RbAgTiF6 (No. 149)
functional: SevenNet-l3i5+D3(BJ) (machine-learned potential)
formation energy: -2.83 eV per atom

Zn2GaAl5 (No. 63)
functional: DFT (r2SCAN)
formation energy: 0.09 eV per atom